First-principles data

- MgZnO2 [Pmn21]: GGA-PBEsol volume of the unit cell 94.86 Å³, number of formula units Z 2
- monoclinic Ca₃Si₂P₄ [P2₁/c]: r²SCAN unit cell volume 787.0 Å³, number of atoms in the cell 36
- monoclinic Ti₂GeO₅ [P2₁/c]: r2SCAN+U cell volume V (Z = 4) 382.1 Å³
- alpha-Li₃N: PET-OMAD-S+D3(BJ) (machine-learned potential) volume of the conventional unit cell (4 atoms) 40.86 Å³, volume per atom 10.22 Å³